Computed values

Crystal & Symmetry & System & Method & Result \\
\hline
AgTeI & C2/m & (010) surface, 8.4 Å film & r2SCAN & work function 5.33 eV \\
Cu$_{2}$Sn$_{2}$Zr & I4/mmm, No. 139 & - & PBEsol & mean atomic volume 18.5 Å3/atom \\
AgAuSe4 & P2/c & at 300 K & r2SCAN & a-axis lattice thermal conductivity of a single 100 nm grain 1.0 W m⁻¹ K⁻¹; κ$_{L}$ along b in a single 100 nm grain 0.53 W m⁻¹ K⁻¹; c-axis κ$_{ph}$ within one 100 nm crystallite 1.4 W m⁻¹ K⁻¹ \\
La$_{2}$O$_{6}$TiV & P2$_{1}$/c, No. 14 & - & r²SCAN+U & mean atomic volume 12.4 Å3/atom \\
Hg$_{2}$MoO$_{4}$ & P2$_{1}$/c, No. 14 & - & r²SCAN+rVV10 & exfoliation energy normalised by in-plane area 36.8 meV/Å^2; E$_{exf}$ 191 meV per atom; E$_{exf}$ (unrelaxed layer) 46.2 meV/Å^2; monolayer ionization potential 7.36 eV \\
Br$_{3}$Fr$_{2}$K & P$\bar{3}$m1, No. 164 & - & r²SCAN+rVV10 & formation energy -1.94 eV per atom \\
SnPbMg2Se2Te2 & P3m1 & 2 + 2 superlattice & SG4 & mean atomic volume 30.6 Å3/atom \\
Mg2CuZn3 & P63/mmc & (10-10) surface, slab: large & RPBE & RPBE-calculated hydrogen adsorption energy ΔE_H* 0.01 eV; E$_{ads}$ of CH$_{3}$ (RPBE) 0.94 eV; difference in adsorption energy (H minus CH$_{3}$) calculated with the RPBE functional -0.93 eV \\